DFT results

[r2SCAN+rVV10 with HSE06 band edges] Bi₂CaBa₂ (#36), Bi self-interstitial, in the growth environment that most promotes this defect: formation energy ΔE_f with the Fermi level at the center of the bandgap = 1.80 eV
[r2SCAN with HSE06 band edges] TaAgS₃ (#63), Ti substituting for Ta, in the growth environment that most promotes this defect: formation energy ΔE_f with the Fermi level at the center of the bandgap = 0.71 eV
[r2SCAN with HSE06 band edges] Ho₃PrS₆ (#11), S-site vacancy, crystallographic site 2e at (0.48, 0.25, 0.11), synthesis conditions most favoring the defect (remark: further charges may be stable): formation energy ΔE_f with the Fermi level at the center of the bandgap = 0.07 eV
[r2SCAN with HSE06 band edges] Ga₂SiS (#122), Si self-interstitial, in the growth environment that most promotes this defect: formation energy ΔE_f with the Fermi level at the center of the bandgap = 3.05 eV
[r2SCAN+rVV10 with HSE06 band edges] CdCu₂GeTeSe₃ (#8), Pr substituting for Cd, in the growth environment that most promotes this defect: formation energy ΔE_f with the Fermi level at the center of the bandgap = 1.47 eV
[r2SCAN+rVV10 with HSE06 band edges] In₆Se₇ (#11), H interstitial, in the growth environment that most promotes this defect (remark: further charges may be stable): formation energy ΔE_f with the Fermi level at the center of the bandgap = 1.41 eV
[r2SCAN with HSE06 band edges] Cu3PSe4 (I-42m), Cr on Cu's site, site 4d at 0 0.5 0.25, in the growth that favours it most: formation energy ΔE_f with the Fermi level at the center of the bandgap = 1.88 eV
[r2SCAN+rVV10 with HSE06 band edges] Mg2TeSe (P3m1), F on Se's site, in the growth that favours it most: formation energy ΔE_f with the Fermi level at the center of the bandgap = 1.11 eV
[r2SCAN with HSE06 band edges] laurite (RuS₂), Br substituting for S, in the growth environment that most promotes this defect (remark: further charges may be stable): formation energy ΔE_f with the Fermi level at the center of the bandgap = 1.51 eV
[r2SCAN with HSE06 band edges] tetragonal LaOF, N substituting for O, in the growth environment that most promotes this defect: formation energy ΔE_f with the Fermi level at the center of the bandgap = 0.95 eV
[r2SCAN with HSE06 band edges] stannite SnHgCu₂S₄, Sn antisite on the Cu site, in the growth environment that most promotes this defect (remark: further charges may be stable): formation energy ΔE_f with the Fermi level at the center of the bandgap = 1.30 eV
[r2SCAN with HSE06 band edges] beta-Y₂Si₂O₇ (#12), As substituting for Si, in the growth environment that most promotes this defect: formation energy ΔE_f with the Fermi level at the center of the bandgap = 1.08 eV
[r2SCAN+rVV10 with HSE06 band edges] As₂Se₂S (#12), F substituting for S, in the growth environment that most promotes this defect: formation energy ΔE_f with the Fermi level at the center of the bandgap = 0.48 eV
[r2SCAN with HSE06 band edges] orthorhombic Zn₂BaAs₂, Zn self-interstitial, in the growth environment that most promotes this defect (remark: further charges may be stable): formation energy ΔE_f with the Fermi level at the center of the bandgap = 1.99 eV
[r2SCAN with HSE06 band edges] Zn₂SrBaO₂Se₂ (#156), Zn-site vacancy, position 1c, fractional coordinates 2/3, 1/3, 0.77, growth conditions minimizing the defect's E_f: formation energy ΔE_f with the Fermi level at the center of the bandgap = 1.80 eV
[r2SCAN with HSE06 band edges] ZnBeSe2 (I-42d), interstitial Se, in the growth that favours it most: formation energy ΔE_f with the Fermi level at the center of the bandgap = 3.10 eV
[r2SCAN+rVV10 with HSE06 band edges] olivine-type Ca₂SiSe₄, Li substituting for Ca, Wyckoff 4c, x = 0.23, y = 0.25, z = 0.48, in the chemical potential limit that most favors the defect (remark: further charges may be stable): formation energy ΔE_f with the Fermi level at the center of the bandgap = -0.08 eV
[r2SCAN+rVV10 with HSE06 band edges] TiBa₄Sb₄ (#137), Ti-site vacancy, in the growth environment that most promotes this defect (remark: further charges may be stable): formation energy ΔE_f with the Fermi level at the center of the bandgap = 1.47 eV
[r2SCAN with HSE06 band edges] half-Heusler SnAuSc, N substituting for Sn, in the growth environment that most promotes this defect: formation energy ΔE_f with the Fermi level at the center of the bandgap = 4.97 eV
[r2SCAN with HSE06 band edges] Cd₂HgO₃ (#166), Cd-site vacancy, atomic chemical potentials pinned by the products of host decomposition (remark: further charges may be stable): formation energy ΔE_f with the Fermi level at the center of the bandgap = 4.16 eV
[r2SCAN with HSE06 band edges] monoclinic Cu₂GeS₃, Mg substituting for Cu, at (0, 0.08, 0) on Wyckoff site 4a, growth optimized to form this defect (remark: further charges may be stable): formation energy ΔE_f with the Fermi level at the center of the bandgap = 0.82 eV